With GGA-PBEsol, we obtain for ordered Ta$_{0.75}$Nb$_{0.25}$O$_2$F [Pmm2, #25] a unit-cell volume of 243.0 Å³, a number of atoms in the cell of 16 and a volume per atom of 15.19 Å³.

Calculations on Fe2Co5Pd3 [P3m1] with SevenNet-0 (machine-learned potential) yield a unit-cell volume of 128.5 Å³ and a number of formula units Z of 1.